Simulation summary

r2SCAN predicts that cubic In$_5$Cu$_3$Sb$_2$S$_6$ (#217) has a magnetic moment per formula unit of 0.00 μB. r2SCAN gives ZrSiTe (P4/nmm) a magnetic moment of 0.00 μB per formula unit. r2SCAN predicts that monoclinic Mo$_2$Ti$_2$C$_3$ (#12) has a net moment of 0.00 μB/formula unit. r2SCAN+U+rVV10 gives TlNiO3 (R3) a total spin moment of 1.0 μB/formula unit. r2SCAN gives trigonal TcK$_2$F$_6$ (#164) a magnetic moment per formula unit of 0.00 μB. r2SCAN predicts that tetragonal Al$_3$Co$_5$ (#123) has a magnetic moment of 5.95 μB per formula unit. PBE gives In4SiS4 (P-421c) a magnetic moment of 0.00 μB/formula unit. PBE gives cubic Zn$_{16}$CuFe$_6$Nb$_6$ (#225) (remark: another spin order may be lower) a total spin moment of 13.14 μB per formula unit. HSE03 gives orthorhombic VTiO$_4$ (#26) (remark: other calculations of this phase find no net moment) a total spin moment of 1.00 μB/formula unit. r2SCAN gives FeHg2F6 (P-3m1) (remark: another spin order may be lower) a net moment of 4.40 μB per formula unit. HLE17 predicts that orthorhombic SmSeO$_3$Cl (#62) (remark: other calculations of this phase find no net moment) has a total magnetic moment of 5.00 μB/formula unit. r2SCAN gives cubic RuFeV$_6$ (#200) a net magnetic moment per formula unit of 0.00 μB. r2SCAN+U predicts that tetragonal SnCrGeO$_6$ (#102) has a total magnetic moment of 2.00 μB per formula unit. LDA gives cubic Fe$_4$N (#221) a total spin moment of 7.53 μB per formula unit. r2SCAN+U gives monoclinic In$_2$MnF$_8$ (#12) a net magnetic moment of 0.00 μB/formula unit. PBEsol predicts that cubic InV$_3$N$_4$ (#221) (remark: not the ground state) has a magnetic moment of 3.61 μB/formula unit. r2SCAN predicts that Ba3VMn2O9 (R-3m) (remark: another spin order may be lower) has a magnetic moment of 6.99 μB/formula unit. HSE06 predicts that orthorhombic CuLuCaS$_3$ (#63) has a net moment per formula unit of 0.00 μB. HSE06 gives CaCdSi2N4 (I-4) a magnetic moment per formula unit of 0.00 μB. r2SCAN predicts that cubic Fe$_3$Si (#225) has a total spin moment per formula unit of 6.28 μB. PBEsol gives orthorhombic Ni$_5$PdCo$_6$ (#71) (remark: another spin order may be lower) a net moment of 13.82 μB per formula unit. r2SCAN+rVV10 gives monoclinic Fe$_5$VC$_2$ (#4) (remark: doubtful; another spin order may be lower) a magnetic moment per formula unit of 10.77 μB. r2SCAN predicts that orthorhombic CoFeMn$_2$Y$_2$Ge$_4$ (#21) (remark: another spin order may be lower) has a net magnetic moment of 11.00 μB/formula unit. r2SCAN predicts that cubic ZnPdCoSc (#216) has a net moment per formula unit of 0.00 μB. LDA gives orthorhombic Co$_2$LaSbAs (#42) (remark: another spin order may be lower) a total spin moment per formula unit of 1.62 μB. r2SCAN+rVV10 gives Cs2In3 (I4/mmm) a magnetic moment per formula unit of 0.00 μB. HSE12s gives cubic Fe$_{13}$Ge$_3$ (#221) a magnetic moment of 37.21 μB/formula unit. r2SCAN+rVV10 gives orthorhombic Cu$_2$ZnMg$_2$O$_5$ (#44) (remark: another spin order may be lower) a total magnetic moment of 2.0 μB per formula unit. r2SCAN gives tetragonal Mo$_5$As$_4$ (#87) a magnetic moment of 0.00 μB/formula unit. r2SCAN+rVV10 gives Sc4RuIrCuCd (P4/mmm) a magnetic moment per formula unit of 0.00 μB. r2SCAN gives orthorhombic Sc$_2$Se$_2$S (#70) a magnetic moment of 0.00 μB/formula unit. r2SCAN+rVV10 gives CuGeSiP3 (Cm) a total spin moment of 0.00 μB/formula unit.